| Compound | Symmetry | System | Theory | Remark | Result | experiment |
|---|---|---|---|---|---|---|
| TaNbSn | I4mm | - | r2SCAN | - | interband ε2 (0.5 eV) 8.6; interband ε2 (0.75 eV) 33; interband ε2 (1 eV) 34; interband ε2 (1.25 eV) 33; interband ε2 (1.5 eV) 28; interband ε2 (2 eV) 24 | - |
| MnPb5S6 | C2/m | - | r²SCAN+rVV10 shifted to the HSE06 gap | - | refractive index at long wavelengths 3.46; electronic permittivity 12.0; refractive index at 589 nm 4.30; birefringence at long wavelengths 0.046; birefringence at 589 nm 0.139; onset of direct absorption at 1 per μm 1.63 eV | - |
| Cd3O4Zn | Pmn2_1 | - | r²SCAN + SOC | The undoped crystal's own electrons and holes change the coefficient by 10 μV/K or more up to 10¹⁸ per cm³ at 300 K, up to 10¹⁹ at 600 K and up to 10²⁰ at 900 K, and the second set's often at heavier doping and lower temperature too. Those values, of which some even have their sign reversed, hang on the gap, and on giving electrons and holes the same relaxation time. r2SCAN usually makes a gap too narrow. HSE06 gives these bands a gap of 1.29 eV | undoped conductivity over relaxation time (a, 300 K) 0.015 ×10¹⁸ per Ω m s; undoped conductivity over relaxation time (a, 600 K) 0.44 ×10¹⁸ per Ω m s; undoped conductivity over relaxation time (a, 900 K) 1.6 ×10¹⁸ per Ω m s; undoped conductivity over relaxation time (b, 300 K) 0.014 ×10¹⁸ per Ω m s; undoped conductivity over relaxation time (b, 600 K) 0.44 ×10¹⁸ per Ω m s; undoped conductivity over relaxation time (b, 900 K) 1.6 ×10¹⁸ per Ω m s | - |
| CdI2-type GeI2 | - | - | r²SCAN+rVV10 | - | mean phonon frequency (Ge) 96 cm-1; mean phonon frequency (I) 74 cm-1 | - |
| CNb3Si | Cmcm | - | r2SCAN | - | bulk modulus 231 GPa | - |
| Au3In2Pd2 | C2/m | - | r2SCAN | - | energy of formation -0.34 eV/atom | - |
| BaSrTe2 | P4/mmm | - | r2SCAN | - | volume 41.1 Å³/atom | - |
| MgMnGa2O6 | R3 | (11-20) surface, ending in O over O and O and, on the other side, ending in O over O, O and MgMnGa2 | r²SCAN+U | - | mean surface energy 1.75 J/m²; filled surface states above valence top 1.04 eV; empty surface states below conduction bottom 0.99 eV; mean tensile surface stress averaged over directions 1.2 N/m | - |
| a-Te40As38Ge22 | - | - | r²SCAN+rVV10 | a learned potential made the glass | density 5.20 g/cm³ | - |
| SnZr5 | Cmmm | - | r2SCAN | - | plasma frequency 2.87 eV; rms Fermi velocity 2.95 ×10⁵ m/s; resistivity times mean free path 18.3 ×10⁻¹⁶ Ω m²; lowest plasma frequency 2.52 eV; highest plasma frequency 3.05 eV; resistivity times mean free path along best axis 16.1 ×10⁻¹⁶ Ω m² | - |
| half-Heusler PdSnZr | - | - | HSE06 + SOC | - | undoped Seebeck coefficient with scattering by density of states (300 K) -460 μV/K; undoped Seebeck coefficient with scattering by density of states (600 K) -276 μV/K; undoped Seebeck coefficient with scattering by density of states (900 K) -202 μV/K | - |
| AlFe2Si | Fm-3m | - | r2SCAN | - | magnon bandwidth 99 meV | - |
| Cl2F2MnRb2 | I4/mmm | - | HSE06 | - | calculated least direct gap 5.80 eV | - |
| wolframite-type MoNiO4 | - | - | HSEsol | not the ground state | lowest optical phonon at the zone centre (negative if imaginary) 111.9 cm⁻¹ | - |
| Cl24Ge4PdRb6 | C2/m | (001)-oriented surface | r2SCAN | - | surface energy 0.02 J/m2 | - |
| Cs3O5Os | Cmcm | - | r2SCAN | - | energy above hull 0.0 meV/atom; cohesive energy 4.29 eV/atom; density 5.73 g/cm³; formation energy with spin-orbit coupling -1.589 eV/atom | - |
| AgAlSnTe4 | I-4 | - | MACE-MPA-0 (machine-learned potential) | - | elastic constant C44 18.55 GPa; Poisson's ratio (Hill average) 0.282; longitudinal speed of sound in a polycrystal 2.832 km/s; transverse speed of sound in a polycrystal 1.560 km/s; elastic Debye temperature 158.7 K | - |
| PB3O6 | C2 | - | HSE06+BSE | - | binding energy of the lowest direct exciton 1.091 eV; energy of the lowest bright exciton 5.087 eV; refractive index at 589 nm with excitons 1.879 | - |
| CoIrZnAl | F-43m | - | r2SCAN | - | nearest neighbours (Co–Al) 2.55 Å; nearest neighbours (Co–Zn) 2.55 Å; nearest neighbours (Ir–Zn) 2.55 Å | - |
| hcp Fe | P6_3/mmc | +2.4% shear deformation between [11-20] and [1-100] | r²SCAN+rVV10 | - | density of states within about 0.2 eV of the Fermi level 1.155 states/eV per atom; mean Fermi velocity 3.729 10⁵ m/s; energy relative to the unstrained cell 3.601 meV/atom; shear stress 4.887 GPa | - |
| OSc3Sn | Cmcm | - | r²SCAN+rVV10 | - | volume 17.7 Å³/atom | - |
| antifluorite Rb2S | Fm-3m | - | r²SCAN+rVV10 | - | energy of formation -1.23 eV/atom | formation enthalpy -83.2 kcal/mol (298 K) |
| Hf3O8Zr | P-1 | - | r2SCAN | without LO-TO splitting | top optical phonon 765 cm-1 | - |
| Cu8Ir | I4/mmm | - | PBEsol | - | lowest optical phonon at the zone centre (negative if imaginary) 126.4 cm⁻¹ | - |